Simulation summary

Compound  Space group  System  Method  Remark  Mean in-plane tensile surface stress [N/m]
YZrAs  I4/mmm  (001) surface, ending in Y over As  DFT (r2SCAN)  -  0.4
B19 MgCd  -  (100) surface, MgCd termination above MgCd  DFT (r2SCAN)  -  2.0
orthorhombic MnSn3  No. 64  (100) surface, 2 Sn termination above Mn  DFT (r2SCAN)  -  -0.3
orthorhombic SrTm2S4  No. 62  (100) surface, Sr termination above S  DFT (r2SCAN)  4f levels left out  -0.3
cubic NaBa2ReO6  No. 225  (111) surface, a half-occupied layer of Na termination above Ba  DFT (r2SCAN)  -  0.5
rhombohedral Sc2AsSe  No. 166  (0001) surface, a half-occupied layer of Se termination above Sc  DFT (r2SCAN)  -  -0.1
L12 ScIr3  No. 221  (110) surface, a half-occupied layer of Ir termination above ScIr  DFT (r2SCAN)  -  2.3
tetragonal Ba5Au2In  No. 140  (001) surface, a half-occupied layer of In termination above 2 Ba  DFT (r2SCAN)  -  0.1
orthorhombic chromium pentafluoride (CrF5)  No. 57  (110) surface, F termination above 2 F  r2SCAN+U+rVV10  -  0.0
alpha-potassium bifluoride  No. 140  (100) surface, a half-occupied layer of KH termination above F  DFT (r2SCAN)  -  -0.1
orthorhombic ScMgNi  No. 63  (001) surface, a half-occupied layer of ScMgNi termination above ScMgNi  DFT (r2SCAN)  -  1.0
tetragonal iron monoaluminide (FeAl)  No. 123  (100) surface, a half-occupied layer of Fe termination above Al  DFT (r2SCAN)  -  2.2